Calculated properties

With r2SCAN, we obtain for Au4Sc3Y (#166) a L* value of 67, a redness (a*) of 16, a color parameter b* of 9 and a CIELAB chroma C* of 18.

With rVV10, we obtain for C6H6In2F2Se4 (#2) (at 1 gigapascals) an average volume per atom of 16 Å³ per atom.

With r2SCAN, we obtain for Ac2Al4Au3Ge (#115) an occupation n_6d per Ac atom of 2.3, an occupied Ac 6d band center relative to the Fermi level of -2.73 eV, an occupation n_5f per Ac atom of 0.4, an occupied Ac 5f band center relative to the Fermi level of -3.27 eV, an occupation n_5d per Au atom of 9.5 and an occupied Au 5d band center relative to the Fermi level of -5.39 eV.

With r2SCAN, we obtain for La3Ni3Ge (C2/m) a reflectivity at 450 nm of 54 %, a reflectivity at 550 nm of 54 %, a reflectivity at 633 nm of 58 % and a reflectivity at 650 nm of 58 %.

Calculations on Ir3La2PdSb4 (#115) with r2SCAN yield a maximum ρλ over the transport axes of 34.6 ×10⁻¹⁶ Ω m².

With r2SCAN, we obtain for Ag2Pd15Y2 (#166) an unscreened Drude plasma energy of 3.67 eV, a lowest plasmon energy ħω_pl of 8.21 eV, a localised surface plasmon Q factor (−ε1/ε2) for 633 nm light of 0.37, an absorptance averaged over the solar spectrum in the opaque limit of 35 %, a light transmittance τv of a 10 nm layer of 27 % and a spectral width of the indefinite-permittivity range of 0.00 eV.

With r2SCAN, we obtain for Al7Au2Ba3 (#166) an interband contribution to ε2 at 3 eV of 13 and an interband contribution to ε2 at 5 eV of 4.7.

Calculations on Br5PbRbSn (#15) with r²SCAN+rVV10 yield a main component Vzz of the EFG tensor at Rb of 2.95 ×10²¹ V/m², an EFG asymmetry parameter η at the Rb site of 0.04, a magnitude of the Rb quadrupole coupling constant of 9.53 MHz, a max. NQR freq. (Rb) of 4.77 MHz, a main component Vzz of the EFG tensor at Pb of 14.1 ×10²¹ V/m² and an EFG asymmetry parameter η at the Pb site of 0.41.